Computed values

| Compound | Symmetry | Case | measured | Theory | Remark | Result |
|---|---|---|---|---|---|---|
| AuO | P4₂/mmc | - | - | BEEF-vdW | - | frequency of the lowest Γ-point optical mode (negative values denote imaginary frequencies) 98.46 1/cm |
| BiO₄V | P2₁/m | - | BiO4V (pucherite, Pbcn): density = 6.69 g/cm³ | r2SCAN meta-GGA | - | density 7.10 g/cm^3; formation energy with respect to competing phases 61 meV/atom; cohesive energy 5.11 eV per atom |
| antifluorite Br₆K₂Os | - | +1% uniaxial deformation along [111] | - | DFT (PBEsol) | - | net spin moment 0.22 μB/atom |
| BaIn2Sn | P21/m | - | - | r2SCAN meta-GGA | - | plasma frequency 2.81 eV; rms electron group velocity at EF 5.11 ×10⁵ m/s; ρ·λ 35.9 ×10⁻¹⁶ Ω m²; minimum plasma frequency 1.64 eV; ωp,max 3.27 eV; product of resistivity and electron mean free path along the most favourable axis 27.3 ×10⁻¹⁶ Ω m² |
| trirutile O₆Ta₂Zn | - | point defect Ag_Ta, substituted fraction x = 1/8 | - | r2SCAN meta-GGA | - | lattice constant a 4.726 Å; cell length c 9.199 Å; doped-site bond distance d_avg, averaged over the 6 nearest neighbours 2.016 Å; relative change in volume per atom -0.425 % |
| MgPdF6 | R-3 | electrons | - | HSE06 + SOC | The electrons are so heavy that they may hop rather than move in bands, which the calculation assumes | thermoelectric power (TEP) at 300 K with doping of 1e+18 per cubic centimetre -784 μV/K; thermoelectric power (TEP) at 300 K with doping of 1e+19 per cubic centimetre -586 μV/K; thermoelectric power (TEP) at 300 K with doping of 1e+20 per cubic centimetre -388 μV/K; thermoelectric power (TEP) at 300 K with doping of 1e+21 per cubic centimetre -194 μV/K |
| Ba₂PSbZn | P2₁/m | - | - | r2SCAN and r2SCAN+rVV10 | - | static dielectric constant κ 18.0 |
| S₄Sr₂V | P2₁/m | - | - | r2SCAN+rVV10 | - | mh* (4° from a*) 1.5 mₑ; hole effective mass along the b axis 7.2 mₑ; hole effective mass at 4° from the c axis 7.2 mₑ |
| BaOs₂P₂ (101) | I4/mmm | top layer a half-occupied layer of Ba, then Os | - | r2SCAN meta-GGA | - | Δz of surface Ba (positive away from the slab center) -0.23 Å |
| F₂Mg₃O₄Si norbergite | - | - | - | r2SCAN meta-GGA | - | shortest Si–O distance 1.61 Å; shortest Mg–F distance 1.99 Å |
| AgGd₃O₆ | P1̄ | - | - | r2SCAN meta-GGA | - | convex hull distance ΔE_hull 0.0 meV/atom; cohesive energy 6.05 eV per atom; density 7.99 g/cm^3 |
| AlHf₂ (100) | I4/mcm | 10.1 Å slab | - | HSE06 hybrid DFT | - | work function 3.20 eV |